Calculated properties

- CsAlH4 [Pnma]: DFT-r2SCAN E_above_hull 0.0 meV/atom, cohesive energy (E_coh) 2.57 eV/atom, theoretical density 2.30 g cm⁻³
- NdY3S6 [P21/m]: DFT-r2SCAN (remark: 4f levels left out) E_above_hull 0.0 meV/atom, theoretical density 4.21 g cm⁻³
- Ba2RhNpS6 [C2/m]: DFT-r2SCAN E_above_hull 67 meV/atom, cohesive energy (E_coh) 4.84 eV/atom, theoretical density 5.48 g cm⁻³, formation energy with SOC -1.689 eV/atom
- TlNpNbO6 [P-31c]: r2SCAN+U E_above_hull 81 meV/atom, theoretical density 6.60 g cm⁻³
- CsLiPbCl4 [P21/m]: r2SCAN+rVV10 E_above_hull 25 meV/atom, cohesive energy (E_coh) 3.43 eV/atom, theoretical density 4.11 g cm⁻³, formation energy with SOC -1.849 eV/atom
- C3H9F5OSiTe [P21/c]: r2SCAN+rVV10 E_above_hull 339 meV/atom, cohesive energy (E_coh) 3.90 eV/atom, theoretical density 2.38 g cm⁻³, formation energy with SOC -0.954 eV/atom
- InSnVF6 [P1]: r2SCAN+U+rVV10 E_above_hull 80 meV/atom, theoretical density 4.69 g cm⁻³, formation energy with SOC -2.585 eV/atom
- Sr2CaSnS4 [P2/m]: r2SCAN+rVV10 E_above_hull 57 meV/atom, cohesive energy (E_coh) 4.68 eV/atom, theoretical density 3.75 g cm⁻³, formation energy with SOC -1.939 eV/atom